First-principles data

Li<sub>2</sub>O<sub>2</sub> (#189), F-for-O substitution, 4h site at (1/3, 2/3, 0.19) by r²SCAN with HSE06 band edges (remark: further charges may be stable) -> FWHM at 300 K of the luminescence from electron capture by a centre of charge 0 0.94 eV
Li<sub>4</sub>GeO<sub>4</sub> (#63), vacant Li site, Wyckoff site 8g, x = 0.15, y = 0.27, z = 0.25 by r²SCAN with HSE06 band edges (remark: further charges may be stable) -> FWHM at 300 K of the luminescence from electron capture by a centre of charge 0 0.71 eV